- ThCl4(001)/YNiSb(100): r2SCAN+rVV10 W_sep 0.789 J/m2, minimum distance across the interface d_min 2.22 Å, interfacial dipole 0.347 eV
- KTeO2Br (space group P21/m): r2SCAN+SOC r²SCAN bandgap including SOC 2.76 eV
- Sc2Cu2Ga (space group P4/mbm): DFT-PBEsol (remark: doubtful) N(E) within ~0.2 eV of EF 0.721 states/eV per atom
- BaZn2Si2O7 (space group Cmcm): DFT-r2SCAN Vzz at the Ba nucleus 15.4 ×10²¹ V/m², asymmetry parameter of the electric field gradient at Ba 0.28, magnitude of CQ(Ba) 88.1 MHz, highest pure quadrupole resonance frequency of barium 44.6 MHz, Vzz at the Zn nucleus 1.15 ×10²¹ V/m², asymmetry parameter of the electric field gradient at Zn 0.86
- Ag2BiPuSe4 (space group P2/m): DFT-r2SCAN magnetization M 0.00 μB/atom
- Fd-3m MgRh2O4(100) on P4/nmm BiOF(001): r2SCAN+rVV10 minimum distance across the interface d_min 1.89 Å
- MnNi2PdN (space group P4/mmm): r2SCAN+SOC Ni orbital moment for magnetization along the c axis 0.033 Bohr magnetons, Ni orbital magnetic moment (spin quantization axis along a) 0.034 Bohr magnetons, Pd orbital magnetic moment (spin quantization axis along a) 0.027 Bohr magnetons
- orthorhombic gadolinium chromite: r2SCAN+U vibrational Helmholtz energy A_vib at 50 K 66 meV/atom, vibrational Helmholtz energy A_vib at 100 K 65 meV/atom, vibrational Helmholtz energy A_vib at 200 K 56 meV/atom, vibrational Helmholtz energy A_vib at 298 K 40 meV/atom, vibrational Helmholtz energy A_vib at 600 K -44 meV/atom, vibrational Helmholtz energy A_vib at 1000 K -211 meV/atom
- In4BiTe2 (space group I41/amd): r2SCAN+rVV10 volume 32.4 Å³/atom
- CuBSe2 (space group C2/m), at 300 kelvin: DFT-r2SCAN median heat-carrier speed in the least thermally conductive direction 1.2 km/s
- LaCuZn (space group P-62m): DFT-r2SCAN reflectance at 450 nm 59 %, reflectance at 550 nm 59 %, reflectance at 633 nm 62 %, reflectance at 650 nm 62 %
- (BF3)(SeOF2)(CF4)2(01-1) surface (space group P1): r2SCAN+D4 surface energy γ 0.06 J/m2
- Na4Pm3TbS8 (space group R-3m): DFT-r2SCAN minimum Tb–S interatomic distance 2.78 Å, minimum Pm–S interatomic distance 2.82 Å, minimum Na–S interatomic distance 2.93 Å
- Ba2LaZn2TaO8 (space group P4/mmm): r2SCAN+SOC (remark: The undoped crystal's own electrons and holes change the coefficient by 10 μV/K or more up to 10¹⁸ per cm³ at 300 K, up to 10¹⁹ at 600 K and up to 10²⁰ at 900 K, and the second set's often at heavier doping and lower temperature too. Those values, of which some even have their sign reversed, hang on the gap, and on giving electrons and holes the same relaxation time. r2SCAN usually makes a gap too narrow. HSE06 gives these bands a gap of 1.27 eV) σa/τ (undoped, 300 K) 0.037 ×10¹⁸ per Ω m s, σa/τ (undoped, 600 K) 0.93 ×10¹⁸ per Ω m s, σa/τ (undoped, 900 K) 3.2 ×10¹⁸ per Ω m s
- tetragonal molybdenum nickel boride: DFT-r2SCAN ΔEf -0.44 eV per atom
- Ti4RuFe3 (space group P4/mmm), (110) surface, 6.3 Å film: r2SCAN+rVV10 (remark: doubtful) N(E) within ~0.2 eV of EF 0.846 states/eV per atom, spin polarization ratio near the Fermi energy -22.05 %, largest atomic spin magnetic moment 2.455 Bohr magnetons